Compound	Symmetry	Functional	Result
Ag3P11	Cm	PET-OMat-S (machine-learned potential)	cell volume V (28 atoms) 582.7 Å³
Au4La3Ca3	Amm2	r2SCAN	volume of the conventional unit cell 572.4 Å³; number of atoms in the cell 20; volume per atom 28.62 Å³